1. Cu₃(SeO₃)₂Cl₂ in P1̄: r²SCAN bulk modulus divided by modulus of rigidity 2.15, speed of longitudinal sound waves 3.83 km s⁻¹, speed of sound (transverse waves) 2.05 km s⁻¹, average elastic wave velocity v_m 2.29 km s⁻¹, T_Debye 272 K, minimum phonon thermal conductivity 0.70 W m⁻¹ K⁻¹